Computed values

Task: estimate the DFT (r2SCAN) result for BiPd in #14.
Answer: elastic stiffness constant C46 -5.0 GPa

Q: What does DFT (r2SCAN) give for PtTa in #51?
A: The elastic stiffness constant C44 is 53.4 GPa, the elastic stiffness constant C55 is 119 GPa and the elastic stiffness constant C66 is 109 GPa.

Task: estimate the DFT (r2SCAN) result for B6Ca2O11 in #14.
Answer: elastic stiffness constant C11 214 GPa, elastic stiffness constant C12 52.5 GPa, elastic stiffness constant C13 74.3 GPa, elastic stiffness constant C22 230 GPa, elastic stiffness constant C23 41.0 GPa and elastic stiffness constant C33 179 GPa

Q: What does DFT (r2SCAN) give for IrNiW2 in #25?
A: The elastic stiffness constant C44 is 151 GPa, the elastic stiffness constant C55 is 89.9 GPa and the elastic stiffness constant C66 is 135 GPa.

Task: estimate the r2SCAN+rVV10 result for Te2Tm in #129.
Answer: elastic stiffness constant C11 101 GPa, elastic stiffness constant C12 71.2 GPa, elastic stiffness constant C13 32.8 GPa, elastic stiffness constant C33 135 GPa, elastic stiffness constant C44 29.0 GPa and elastic stiffness constant C66 26.8 GPa

Q: What does DFT (r2SCAN) give for YSc2Zr in C2/m?
A: The elastic stiffness constant C11 is 95.5 GPa, the elastic stiffness constant C12 is 34.8 GPa, the elastic stiffness constant C13 is 40.5 GPa, the elastic stiffness constant C22 is 109 GPa, the elastic stiffness constant C23 is 18.9 GPa and the elastic stiffness constant C33 is 85.8 GPa.

Task: estimate the DFT (r2SCAN) result for NbMoN in P4/nmm.
Answer: elastic stiffness constant C11 562 GPa, elastic stiffness constant C12 204 GPa, elastic stiffness constant C13 169 GPa, elastic stiffness constant C33 533 GPa, elastic stiffness constant C44 136 GPa and elastic stiffness constant C66 237 GPa

Q: What does DFT (r2SCAN) give for La3Pt8Ge3 in C2/m?
A: The elastic stiffness constant C44 is 42.4 GPa, the elastic stiffness constant C55 is 36.3 GPa, the elastic stiffness constant C66 is 45.8 GPa, the elastic stiffness constant C15 is -22.8 GPa, the elastic stiffness constant C25 is 0.4 GPa and the elastic stiffness constant C35 is -8.8 GPa.

Task: estimate the DFT (r2SCAN) result for Sn3Sr in #166.
Answer: elastic stiffness constant C11 62.4 GPa, elastic stiffness constant C12 18.6 GPa, elastic stiffness constant C13 23.9 GPa, elastic stiffness constant C33 25.7 GPa, elastic stiffness constant C44 14.3 GPa and elastic stiffness constant C14 2.3 GPa

Q: What does DFT (r2SCAN) give for Gd3ONSe2 in C2/m?
A: The elastic stiffness constant C11 is 142 GPa, the elastic stiffness constant C12 is 44.1 GPa, the elastic stiffness constant C13 is 38.6 GPa, the elastic stiffness constant C22 is 158 GPa, the elastic stiffness constant C23 is 59.5 GPa and the elastic stiffness constant C33 is 133 GPa.

Task: estimate the DFT (r2SCAN) result for GdHO5S in #14.
Answer: elastic stiffness constant C44 39.8 GPa, elastic stiffness constant C55 67.0 GPa, elastic stiffness constant C66 41.0 GPa, elastic stiffness constant C15 0.2 GPa, elastic stiffness constant C25 13.6 GPa and elastic stiffness constant C35 -6.9 GPa

Q: What does r2SCAN+rVV10 give for Y6IrTe5 in C2/m?
A: The elastic stiffness constant C44 is 40.5 GPa, the elastic stiffness constant C55 is 38.2 GPa, the elastic stiffness constant C66 is 32.6 GPa and the elastic stiffness constant C25 is 9.8 GPa.

Task: estimate the r2SCAN+rVV10 result for Ba2PSb2Sn2 in #12.
Answer: elastic stiffness constant C46 1.2 GPa

Task: estimate the DFT (r2SCAN) result for EuN2O2Si2 in #1.
Answer: elastic stiffness constant C11 267 GPa, elastic stiffness constant C12 77.8 GPa, elastic stiffness constant C13 53.8 GPa, elastic stiffness constant C22 187 GPa, elastic stiffness constant C23 57.5 GPa and elastic stiffness constant C33 239 GPa

Q: What does DFT (r2SCAN) give for LuAM (Al2Lu4O9)?
A: The elastic stiffness constant C11 is 249 GPa, the elastic stiffness constant C12 is 87.9 GPa, the elastic stiffness constant C13 is 102 GPa, the elastic stiffness constant C22 is 272 GPa, the elastic stiffness constant C23 is 109 GPa and the elastic stiffness constant C33 is 247 GPa.

Task: estimate the DFT (r2SCAN) result for GaMg3Rh2Y3 in #189.
Answer: elastic stiffness constant C11 101 GPa, elastic stiffness constant C12 51.9 GPa, elastic stiffness constant C13 72.0 GPa, elastic stiffness constant C33 95.8 GPa and elastic stiffness constant C44 41.4 GPa

Task: estimate the DFT (r2SCAN) result for CdMg3O4 in #65.
Answer: elastic stiffness constant C44 107 GPa, elastic stiffness constant C55 81.5 GPa and elastic stiffness constant C66 110 GPa

Q: What does DFT (r2SCAN) give for GePdSiY2 in #12?
A: The elastic stiffness constant C46 is 5.0 GPa.

Q: What does DFT (r2SCAN) give for AgGe2InO6 in #15?
A: The elastic stiffness constant C11 is 170 GPa, the elastic stiffness constant C12 is 72.7 GPa, the elastic stiffness constant C13 is 87.4 GPa, the elastic stiffness constant C22 is 125 GPa, the elastic stiffness constant C23 is 85.8 GPa and the elastic stiffness constant C33 is 188 GPa.

Q: What does DFT (r2SCAN) give for BaGa3Pd2 in #63?
A: The elastic stiffness constant C11 is 119 GPa, the elastic stiffness constant C12 is 68.6 GPa, the elastic stiffness constant C13 is 46.2 GPa, the elastic stiffness constant C22 is 129 GPa, the elastic stiffness constant C23 is 71.9 GPa and the elastic stiffness constant C33 is 149 GPa.

Q: What does DFT (r2SCAN) give for DyGa3Ni2 in #191?
A: The elastic stiffness constant C11 is 199 GPa, the elastic stiffness constant C12 is 92.5 GPa, the elastic stiffness constant C13 is 78.7 GPa, the elastic stiffness constant C33 is 244 GPa and the elastic stiffness constant C44 is 61.1 GPa.

Q: What does r2SCAN+rVV10 give for La3P4Y in #13?
A: The elastic stiffness constant C11 is 146 GPa, the elastic stiffness constant C12 is 42.1 GPa, the elastic stiffness constant C13 is 54.6 GPa, the elastic stiffness constant C22 is 145 GPa, the elastic stiffness constant C23 is 54.6 GPa and the elastic stiffness constant C33 is 132 GPa.

Task: estimate the r2SCAN+rVV10 result for La6P2PtS3 in #12.
Answer: elastic stiffness constant C11 134 GPa, elastic stiffness constant C12 46.9 GPa, elastic stiffness constant C13 47.2 GPa, elastic stiffness constant C22 128 GPa, elastic stiffness constant C23 69.4 GPa and elastic stiffness constant C33 125 GPa

Q: What does DFT (r2SCAN) give for Ba2Mg12Sn7 in #147?
A: The elastic stiffness constant C15 is 2.0 GPa.

Q: What does DFT (r2SCAN) give for BiCu2F6 in #12?
A: The elastic stiffness constant C44 is 23.2 GPa, the elastic stiffness constant C55 is 22.4 GPa, the elastic stiffness constant C66 is 2.2 GPa, the elastic stiffness constant C15 is 1.0 GPa, the elastic stiffness constant C25 is 9.5 GPa and the elastic stiffness constant C35 is 1.5 GPa.

Task: estimate the DFT (r2SCAN) result for Ag5PtSc6 in #71.
Answer: elastic stiffness constant C44 47.5 GPa, elastic stiffness constant C55 26.4 GPa and elastic stiffness constant C66 46.8 GPa

Q: What does DFT (r2SCAN) give for Pt4Au5 in I4/mmm?
A: The elastic stiffness constant C11 is 249 GPa, the elastic stiffness constant C12 is 162 GPa, the elastic stiffness constant C13 is 184 GPa, the elastic stiffness constant C33 is 226 GPa, the elastic stiffness constant C44 is 54.7 GPa and the elastic stiffness constant C66 is 14.2 GPa.

Q: What does DFT (r2SCAN) give for AlCa2O6Sb in #14?
A: The elastic stiffness constant C11 is 318 GPa, the elastic stiffness constant C12 is 109 GPa, the elastic stiffness constant C13 is 124 GPa, the elastic stiffness constant C22 is 314 GPa, the elastic stiffness constant C23 is 118 GPa and the elastic stiffness constant C33 is 309 GPa.

Task: estimate the r2SCAN+rVV10 result for Ag2In2SeTe3 in #5.
Answer: elastic stiffness constant C46 -0.4 GPa

Task: estimate the r2SCAN+rVV10 result for C14H23NOSi in #2.
Answer: elastic stiffness constant C45 1.7 GPa, elastic stiffness constant C46 0.1 GPa and elastic stiffness constant C56 1.4 GPa

Task: estimate the DFT (r2SCAN) result for orthorhombic O5Tb2Ti.
Answer: elastic stiffness constant C11 212 GPa, elastic stiffness constant C12 95.6 GPa, elastic stiffness constant C13 105 GPa, elastic stiffness constant C22 257 GPa, elastic stiffness constant C23 123 GPa and elastic stiffness constant C33 243 GPa

Q: What does r2SCAN+rVV10 give for BiLa3S6 in #148?
A: The elastic stiffness constant C11 is 89.0 GPa, the elastic stiffness constant C12 is 43.7 GPa, the elastic stiffness constant C13 is 53.2 GPa, the elastic stiffness constant C33 is 75.5 GPa, the elastic stiffness constant C44 is 16.6 GPa and the elastic stiffness constant C14 is -1.2 GPa.